DFT results

Task: estimate the rigid-ion Morse (force field) result for magnesium metagermanate (space group C2/m).
Answer: cell volume 221.6 Å³, number of formula units Z 4 and volume per atom 11.08 Å³

Task: estimate the r2SCAN+rVV10 result for NbIn$_{15}$As$_{16}$ (space group I$\bar{4}$3m).
Answer: cell volume (64 atoms) 1793 Å³

Q: What does PET-MAD-S 1.6 (machine-learned potential) give for MgHfN$_2$ (space group R$\bar{3}$m)?
A: The cell volume (hexagonal axes, 12 atoms) is 134.1 Å³ and the volume per atom is 11.17 Å³.

Task: estimate the PET-OMAD-S+D3(BJ) (machine-learned potential) result for Sr$_2$TaNbF$_{14}$ (space group Pm).
Answer: cell volume (18 atoms) 230.4 Å³